Computed values

rhombohedral Mg2HgO3 in #166; PET-MAD, harmonic, on a structure that the potential relaxed and DFT didn't; lowest zone-center optical phonon frequency (MLIP, imaginary shown as negative) 115 cm⁻¹; maximum phonon frequency at Γ from a machine-learned interatomic potential (no NAC) 715 cm⁻¹; lowest phonon frequency at cell-doubling wavevectors from a machine-learning potential (negative if imaginary) -14 cm⁻¹; highest phonon frequency from a machine-learned interatomic potential 793 cm⁻¹